Calculations on Au2Ge2Mg2Sr (R-3m) with DFT-r2SCAN yield an optical absorption per unit volume of a small spherical particle in water between 400 and 700 nm of 17 μm²/μm³ and an optical absorption per unit volume of a small spherical particle in water between 700 and 1350 nm of 8.4 μm²/μm³.